{"compound": "CsCl-type MgDy", "method": "r2SCAN", "Dy 5d PDOS at E_F (states/eV/Dy atom)": 1.87}
{"compound": "Ba4Zr3S10", "space_group": "I4/mmm", "method": "r2SCAN+rVV10", "remark": "has imaginary modes", "minimum phonon frequency (negative if imaginary) [1/cm]": -86, "upper limit of the phonon spectrum [1/cm]": 463, "highest Γ-point LO phonon wavenumber [1/cm]": 432}
{"compound": "MoVAlO₆", "space_group": "P4₂nm, No. 102", "system": "T = 300 K", "method": "r2SCAN+U", "a-axis lattice thermal conductivity of a single 100 nm grain [W m-1 K-1]": 5.2, "κ_L along b in a single 100 nm grain [W m-1 K-1]": 5.2, "lattice contribution to the thermal conductivity along c within one grain of size 100 nm [W m-1 K-1]": 4.7}
{"compound": "Cu₂Mg₂Sr₃P₄", "space_group": "P3̄m1, No. 164", "method": "r2SCAN", "highest polar longitudinal optical phonon frequency [1/cm]": 370}
{"compound": "GaSr₃N₃", "space_group": "P6₃/m, No. 176", "system": "(101̄0) face, outermost layer Sr, subsurface N and Sr, from the bulk band edges", "method": "HSE06", "surface electron affinity [eV]": 1.97}
{"compound": "V₂TiCrO₁₀", "space_group": "P4̄m2, No. 115", "method": "HSE06", "calculated E_g [eV]": 2.57}
{"compound": "ZnSc₂S", "space_group": "Cmcm, No. 63", "method": "r2SCAN", "formation energy [eV/atom]": -1.25}
{"compound": "AsP3", "space_group": "Pm", "method": "r2SCAN+rVV10", "elastic stiffness C46 [GPa]": 3.9}
{"compound": "In₅Ti₄Zn", "space_group": "P4/mmm, No. 123", "method": "vdW-DF3-opt2", "calculated E_g [eV]": 0.00}
{"compound": "AgKF₅", "space_group": "C2/m, No. 12", "method": "r2SCAN", "formation energy [eV/atom]": -1.68}
{"compound": "CrMgO₃", "space_group": "Cmcm, No. 63", "method": "PBEsol", "formation energy [eV/atom]": -2.17}
{"compound": "Al₅Pt₄Sr₂", "space_group": "Fmmm, No. 69", "method": "r2SCAN", "bulk modulus B [GPa]": 82}